BeAl2SiN4 in Pc
functional: r2SCAN
cell volume (16 atoms): 149.6 Å³

cubic MgO2
functional: r2SCAN
unit cell volume: 112.9 Å³
number of formula units Z: 4
volume per atom: 9.410 Å³

LaPtPdIn2 in P4/nmm
functional: PBEsol
cell volume V (10 atoms): 220.1 Å³
volume per atom: 22.01 Å³

Zn3Se2Te in I-4m2
functional: r2SCAN
unit cell volume (Z = 2): 295.3 Å³
volume per atom: 24.61 Å³

Cs3PtAu2 in P63/mmc
functional: PBEsol
cell volume (Z = 2): 439.0 Å³

TeMoO6 in P6/mmm
functional: PET-OMAD-S (machine-learned potential)
unit cell volume (Z = 3): 365.6 Å³
volume per atom: 15.24 Å³

NiPtBr6 in R-3
functional: PET-OMat-S (machine-learned potential)
remark: not the ground state
volume of the unit cell (hexagonal axes, 24 atoms): 611.4 Å³

Cs2As2P in Fmmm
functional: PBEsol+D3(BJ)
unit cell volume (40 atoms): 1396 Å³

CaScHf2N4 in R-3m
functional: r2SCAN
cell volume V (hexagonal axes, Z = 3): 292.6 Å³

CsLuSn2O6 in I-42m
functional: PBE
unit cell volume: 284.3 Å³
number of atoms in the cell: 20
volume per atom: 14.22 Å³

K3Nb8O21 in P63/mcm
functional: r2SCAN
volume of the conventional unit cell: 878.1 Å³
number of formula units Z: 2

zinc-blende BP
functional: PBEsol
unit cell volume (8 atoms): 92.50 Å³